compound	symmetry	method	result
Fm-3m CaF2(110) on I41/a BaMoO4(001)	-	r2SCAN+rVV10	work of separation 0.58 J m⁻²; shortest interatomic distance across the interface 2.46 Å; interfacial dipole energy -0.79 eV
tetragonal TaW$_{5}$Mo$_{4}$	P4/mmm, #123	DFT-r2SCAN	lattice parameter along the a axis 3.174 Å; c lattice constant 15.93 Å; crystal density 15.36 g/cc; average nearest-neighbor distance ⟨d$_{NN}$⟩ 2.743 Å; shortest W–X distance (X in the first shell) 2.733 Å; distance from W to its farthest first-shell neighbor 2.791 Å
Mg6PtSn2	Immm	DFT-r2SCAN	electric field gradient V$_{zz}$ at Sn -7.29 ×10²¹ V/m²; Sn quadrupolar asymmetry parameter η$_{Q}$ 0.60
rhombohedral lanthanum indate (LaInO$_{3}$)	R3c, #161	DFT-HSE06	calculated lowest direct bandgap 4.37 eV; calculated E$_{g}$^SOC 4.36 eV